PET-OMAD-S (machine-learned potential) run on GaAlAg₂Te₄ (I4̄) finished: conventional cell volume = 480.3 Å³, number of formula units Z = 2
r²SCAN+D4 run on monoclinic As2Se3 (P21/c) finished: conventional cell volume (20 atoms) = 562.6 Å³
r2SCAN run on Sr2NbTiO6 (P4/mmm) finished: conventional cell volume (10 atoms) = 126.1 Å³
r²SCAN+rVV10 run on TiHfO (P3m1) finished: conventional cell volume = 40.91 Å³, number of atoms in the cell = 3